Calculated properties

non-crystalline Zr0.3333O0.6667, N substituting for O, site-averaged / DFT-HSE06 (remark: this method failed its lab check; a learned potential made the glass) / effective on-site correlation energy U at charge 0: -0.70 eV